First-principles data

TaWAl6 in P4/mmm / LDA / unit cell volume: 119.0 Å³ / number of atoms in the cell: 8